Computed values

crystal; symmetry; system; functional; remark; result
orthorhombic SnAu2Ag5; Pbam; -; DFT-r2SCAN; -; "mean Bader charge (Ag) 0.08 e; mean Bader charge (Au) -0.47 e; mean Bader charge (Sn) 0.54 e"
orthorhombic HoSI; Pmmn; -; r2SCAN+rVV10; without LO-TO splitting; top optical phonon 318 cm-1
Mo2RhCu; P4/mmm; -; DFT-PBEsol; -; lowest optical phonon at the zone centre (negative if imaginary) 150.2 cm⁻¹
Sc2Sn3Bi; I41/amd; (001) surface; DFT-r2SCAN; -; surface energy 0.6 J/m2
rhombohedral Mo6HoSe8; R-3; (10-11)-oriented surface, slab: large; DFT-r2SCAN; -; adsorption energy of OH by r2SCAN -0.968 eV
trigonal In3Au2PtSc3; P31m; Zn-on-In substitution, substituted fraction x = 1/9; r2SCAN+SOC; doubtful: it includes the strain energy of another functional's geometry; substitution energy 0.4 eV
orthorhombic VRhSe4; Pmn2_1; -; r2SCAN+rVV10; -; "states at the Fermi level per eV per atom of its element (Rh 4d) 0.055; states at the Fermi level per eV per atom of its element (V 3d) 0.62; states at the Fermi level per eV per atom of its element (Se 4p) 0.17"
NbN(100) contact to 1L PbI2; -; -; r2SCAN+rVV10; the sheet didn't stay whole; "unrelaxed work of separation 0.791 J/m²; spacing 3.10 Å; work function of the contact 3.25 eV; change of vacuum level on adding the sheet 0.944 eV"